Rb$_2$LaBiSe$_4$ in P2/m was studied in r2SCAN+D3(BJ)-ATM, where its orientationally averaged electronic relative permittivity ε$_r$,∞ equals 6.082 and its orientationally averaged refractive index in the long-wavelength limit equals 2.466.
Within GGA-PBEsol, BaSnN$_2$ in I$\bar{4}$2d is found to have an orientationally averaged electronic relative permittivity ε$_r$,∞ of 6.984 and an orientationally averaged refractive index in the long-wavelength limit of 2.643.
Within GGA-PBEsol, In$_2$GaAlP$_4$ in Cm (-2.4% equibiaxial strain in (100)) (remark: doubtful) is found to have an orientationally averaged electronic relative permittivity ε$_r$,∞ of 10.12 and an orientationally averaged refractive index in the long-wavelength limit of 3.182.
K$_3$AlP$_2$ in Ibam (+1.6% equibiaxial strain in (001)) was studied in r²SCAN (remark: doubtful), where its orientationally averaged electronic relative permittivity ε$_r$,∞ equals 5.278 and its orientationally averaged refractive index in the long-wavelength limit equals 2.297.
Ba$_4$RhAsBr$_2$ in P2/m was studied in EV93, where its orientationally averaged electronic relative permittivity ε$_r$,∞ equals 6.482 and its orientationally averaged refractive index in the long-wavelength limit equals 2.546.
Within r²SCAN, Y$_3$SeS$_2$F$_3$ in R32 is found to have an orientationally averaged electronic relative permittivity ε$_r$,∞ of 5.478, an orientationally averaged refractive index in the long-wavelength limit of 2.341 and a refractive index difference n$_e$ − n$_o$ of 0.038.
AgZnHgI5 in P1 was studied in r²SCAN, where its orientationally averaged electronic relative permittivity ε$_r$,∞ equals 4.285 and its orientationally averaged refractive index in the long-wavelength limit equals 2.070.
YHfNO$_2$ in I2$_1$2$_1$2$_1$ was studied in GGA-PBEsol, where its orientationally averaged electronic relative permittivity ε$_r$,∞ equals 5.972 and its orientationally averaged refractive index in the long-wavelength limit equals 2.444.